1. monoclinic RhPd$_4$Au [No. 12]: r2SCAN meta-GGA energy above hull 68 meV/atom, cohesive energy 4.18 eV/atom, states at Fermi level 0.97 per eV per atom, unenhanced Sommerfeld coefficient 13.68 mJ/(mol K²), density 13.18 g/cm³, formation energy with spin-orbit coupling 0.025 eV/atom